{"formula": "gamma-GaSe", "xc": "DFT (LDA)", "cell volume (hexagonal axes, 12 atoms) [Å³]": 281.1, "volume per atom [Å³]": 23.43}
{"formula": "rhombohedral Ga2BiSb2", "sg": "R3m", "xc": "DFT (r2SCAN)", "volume of the conventional unit cell (hexagonal axes) [Å³]": 1857, "number of atoms in the cell": 60}
{"formula": "cubic Ca3PdN", "sg": "Pm-3m", "xc": "DFT (r2SCAN)", "unit cell volume [Å³]": 108.8, "number of formula units Z": 1}
{"formula": "trigonal AuSbS2", "sg": "P3m1", "xc": "PW91", "unit cell volume [Å³]": 107.3, "number of atoms in the cell": 4}
{"formula": "Zn2Hg3Te5", "sg": "I-4m2", "xc": "Stillinger-Weber (force field)", "unit cell volume (20 atoms) [Å³]": 629.0}
{"formula": "triclinic YVS4", "sg": "P-1", "xc": "r2SCAN+D3(BJ)-ATM+SOC", "cell volume [Å³]": 294.7, "number of atoms in the cell": 12}
{"formula": "monoclinic PbGdF5", "sg": "C2/c", "xc": "DFT (r2SCAN)", "unit cell volume (Z = 4) [Å³]": 402.9, "volume per atom [Å³]": 14.39}
{"formula": "Cd2Cl3Br", "sg": "P3m1", "xc": "PBE+D4", "unit-cell volume (6 atoms) [Å³]": 156.7}